Within HSE06 hybrid DFT, orthorhombic W2CuAl [No. 47] (remark: doubtful) is found to have a mean Fermi velocity of 5.477 10⁵ m/s.
tetragonal Hf2Sn [No. 139] was studied in DFT (PBEsol), where its mean Fermi velocity equals 3.368 10⁵ m/s, its shear modulus (Hill average) equals 48.60 GPa, its Young's modulus (Hill average) equals 128.6 GPa, its elastic constant C11 equals 152.3 GPa, its elastic constant C12 equals 131.6 GPa and its elastic constant C13 equals 83.02 GPa.